Calculated properties

Calculations on (NH4)4(CO3)(HCO3)2·H2O (space group #42) with r2SCAN+rVV10 yield a density of states effective mass for electrons of 0.64 m_e, an effective density of states for electrons at T = 300 K of 1.3e+19 cm⁻³, a spacing of the two lowest CBs of 1.08 eV, a hole effective mass mp* of 11 m_e, a m*_DOS,h of 14 m_e and an effective density of states for holes at T = 300 K of 1.3e+21 cm⁻³. With r2SCAN+rVV10, we obtain for SnCs2P2 (space group #72) a density of states effective mass for electrons of 3.6 m_e, an effective density of states for electrons at T = 300 K of 1.7e+20 cm⁻³, a spacing of the two lowest CBs of 0.00 eV, a hole effective mass mp* of 1.2 m_e, a m*_DOS,h of 1.2 m_e and an effective density of states for holes at T = 300 K of 3.2e+19 cm⁻³. Calculations on C9H12N8 (space group P-1) with r2SCAN+rVV10 yield a density of states effective mass for electrons of 5.6 m_e, an effective density of states for electrons at T = 300 K of 3.3e+20 cm⁻³, a spacing of the two lowest CBs of 0.05 eV, a hole effective mass mp* of 20 m_e, a m*_DOS,h of 13 m_e and an effective density of states for holes at T = 300 K of 1.2e+21 cm⁻³. Calculations on NpMnBaO5 (space group #15) with r2SCAN+U yield a density of states effective mass for electrons of 1.5 m_e, an effective density of states for electrons at T = 300 K of 4.8e+19 cm⁻³, an energy separation to the next conduction band of the same spin of 0.08 eV, an energy of the opposite-spin conduction band minimum above the CBM of 0.38 eV, a hole effective mass mp* of 2.6 m_e and a m*_DOS,h of 2.1 m_e. Calculations on C22H17N (space group #5) with r2SCAN+rVV10 yield a density of states effective mass for electrons of 4.4 m_e, an effective density of states for electrons at T = 300 K of 2.3e+20 cm⁻³, a spacing of the two lowest CBs of 0.32 eV, a hole effective mass mp* of 4.0 m_e, a m*_DOS,h of 6.7 m_e and an effective density of states for holes at T = 300 K of 4.4e+20 cm⁻³. With r2SCAN+rVV10, we obtain for RbSb3Se5 (space group #14) a density of states effective mass for electrons of 1.1 m_e, an effective density of states for electrons at T = 300 K of 2.9e+19 cm⁻³, a spacing of the two lowest CBs of 0.03 eV, a hole effective mass mp* of 1.2 m_e, a m*_DOS,h of 1.3 m_e and an effective density of states for holes at T = 300 K of 3.7e+19 cm⁻³. With r2SCAN+U, we obtain for Mg3Fe4Mo6O24 (space group P-1) a density of states effective mass for electrons of 7.1 m_e, an effective density of states for electrons at T = 300 K of 4.7e+20 cm⁻³, an energy separation to the next conduction band of the same spin of 0.00 eV, a hole effective mass mp* of 32 m_e, a m*_DOS,h of 12 m_e and an effective density of states for holes at T = 300 K of 1e+21 cm⁻³. With r2SCAN+rVV10, we obtain for RbPa2SbS8 (space group Cm) a density of states effective mass for electrons of 18 m_e, an effective density of states for electrons at T = 300 K of 2e+21 cm⁻³, a spacing of the two lowest CBs of 0.01 eV, a hole effective mass mp* of 0.70 m_e, a m*_DOS,h of 8.3 m_e and an effective density of states for holes at T = 300 K of 6e+20 cm⁻³. Calculations on Sr4P2Se (space group Fd-3m) with r2SCAN+rVV10 yield a density of states effective mass for electrons of 0.41 m_e, an effective density of states for electrons at T = 300 K of 6.5e+18 cm⁻³, a spacing of the two lowest CBs of 0.94 eV, a hole effective mass mp* of 4.0 m_e, a m*_DOS,h of 13 m_e and an effective density of states for holes at T = 300 K of 1.1e+21 cm⁻³. Calculations on Fr3Mn2Cl7 (space group I4/mmm) with r2SCAN+U+rVV10 yield a density of states effective mass for electrons of 0.43 m_e, an effective density of states for electrons at T = 300 K of 7e+18 cm⁻³, an energy separation to the next conduction band of the same spin of 0.10 eV, a hole effective mass mp* of 6.9 m_e, a m*_DOS,h of 9.0 m_e and an effective density of states for holes at T = 300 K of 6.8e+20 cm⁻³. Calculations on TiIn2CsCl6 (space group #12) with r2SCAN+U+rVV10 yield a density of states effective mass for electrons of 10 m_e, an effective density of states for electrons at T = 300 K of 8.4e+20 cm⁻³, an energy separation to the next conduction band of the same spin of 0.00 eV, a hole effective mass mp* of 4.3 m_e, a m*_DOS,h of 5.9 m_e and an effective density of states for holes at T = 300 K of 3.6e+20 cm⁻³. With r2SCAN, we obtain for MgCd7O8 (space group P3m1) a density of states effective mass for electrons of 0.13 m_e, an effective density of states for electrons at T = 300 K of 1.2e+18 cm⁻³, a spacing of the two lowest CBs of 4.08 eV, a hole effective mass mp* of 2.0 m_e, a m*_DOS,h of 3.2 m_e and an effective density of states for holes at T = 300 K of 1.5e+20 cm⁻³. Calculations on (ClO2)GeF5 (space group C2221) with r2SCAN+rVV10 yield a density of states effective mass for electrons of 11 m_e, an effective density of states for electrons at T = 300 K of 9.3e+20 cm⁻³, a spacing of the two lowest CBs of 0.00 eV, a hole effective mass mp* of 43 m_e, a m*_DOS,h of 23 m_e and an effective density of states for holes at T = 300 K of 2.7e+21 cm⁻³. With r2SCAN, we obtain for SrSnP2O8 (space group #12) a density of states effective mass for electrons of 0.66 m_e, an effective density of states for electrons at T = 300 K of 1.4e+19 cm⁻³, a spacing of the two lowest CBs of 2.44 eV, a hole effective mass mp* of 2.3 m_e, a m*_DOS,h of 3.3 m_e and an effective density of states for holes at T = 300 K of 1.5e+20 cm⁻³. Calculations on SnAgAsS4 (space group #74) with r2SCAN yield a density of states effective mass for electrons of 0.35 m_e, an effective density of states for electrons at T = 300 K of 5.2e+18 cm⁻³, a spacing of the two lowest CBs of 0.16 eV, a hole effective mass mp* of 1.4 m_e, a m*_DOS,h of 4.7 m_e and an effective density of states for holes at T = 300 K of 2.6e+20 cm⁻³. Calculations on Mg3PN (space group #11) with r2SCAN yield a density of states effective mass for electrons of 0.27 m_e, an effective density of states for electrons at T = 300 K of 3.6e+18 cm⁻³, a spacing of the two lowest CBs of 0.59 eV, a hole effective mass mp* of 1.1 m_e, a m*_DOS,h of 2.3 m_e and an effective density of states for holes at T = 300 K of 8.7e+19 cm⁻³. With r2SCAN+rVV10, we obtain for TcKBr5 (space group #2) a density of states effective mass for electrons of 3.3 m_e, an effective density of states for electrons at T = 300 K of 1.5e+20 cm⁻³, an energy separation to the next conduction band of the same spin of 0.03 eV, a hole effective mass mp* of 2.9 m_e, a m*_DOS,h of 3.9 m_e and an effective density of states for holes at T = 300 K of 1.9e+20 cm⁻³. With r2SCAN+rVV10, we obtain for PdTl2I2Cl4 (space group #12) a density of states effective mass for electrons of 0.95 m_e, an effective density of states for electrons at T = 300 K of 2.3e+19 cm⁻³, a spacing of the two lowest CBs of 0.71 eV, a hole effective mass mp* of 0.28 m_e, a m*_DOS,h of 2.9 m_e and an effective density of states for holes at T = 300 K of 1.2e+20 cm⁻³. With r2SCAN+rVV10, we obtain for C6H16N6NiS2 (space group P-1) a density of states effective mass for electrons of 4.0 m_e, an effective density of states for electrons at T = 300 K of 2e+20 cm⁻³, a spacing of the two lowest CBs of 1.97 eV, a hole effective mass mp* of 10 m_e, a m*_DOS,h of 13 m_e and an effective density of states for holes at T = 300 K of 1.2e+21 cm⁻³. With r2SCAN, we obtain for Ba3CaTi2O8 (space group P-3m1) a density of states effective mass for electrons of 2.0 m_e, an effective density of states for electrons at T = 300 K of 7.2e+19 cm⁻³, a spacing of the two lowest CBs of 0.00 eV, a hole effective mass mp* of 4.4 m_e, a m*_DOS,h of 14 m_e and an effective density of states for holes at T = 300 K of 1.3e+21 cm⁻³. Calculations on C16H15Br3S2 (space group #2) with r2SCAN+rVV10 yield a density of states effective mass for electrons of 4.7 m_e, an effective density of states for electrons at T = 300 K of 2.6e+20 cm⁻³, a spacing of the two lowest CBs of 0.01 eV, a hole effective mass mp* of 2.7 m_e, a m*_DOS,h of 3.4 m_e and an effective density of states for holes at T = 300 K of 1.6e+20 cm⁻³. With r2SCAN+rVV10, we obtain for C8H16Br2S2Se (space group C2/c) a density of states effective mass for electrons of 2.1 m_e, an effective density of states for electrons at T = 300 K of 7.5e+19 cm⁻³, a spacing of the two lowest CBs of 0.24 eV, a hole effective mass mp* of 10 m_e, a m*_DOS,h of 10 m_e and an effective density of states for holes at T = 300 K of 8.3e+20 cm⁻³. With r2SCAN, we obtain for K3Nb3O12B2 (space group #189) a density of states effective mass for electrons of 0.66 m_e, an effective density of states for electrons at T = 300 K of 1.3e+19 cm⁻³, a spacing of the two lowest CBs of 0.41 eV, a hole effective mass mp* of 5.8 m_e, a m*_DOS,h of 14 m_e and an effective density of states for holes at T = 300 K of 1.2e+21 cm⁻³. Calculations on Rb2Cs3I5 (space group #12) with r2SCAN+rVV10 yield a density of states effective mass for electrons of 0.35 m_e, an effective density of states for electrons at T = 300 K of 5.1e+18 cm⁻³, a spacing of the two lowest CBs of 0.76 eV, a hole effective mass mp* of 2.9 m_e, a m*_DOS,h of 5.3 m_e and an effective density of states for holes at T = 300 K of 3e+20 cm⁻³.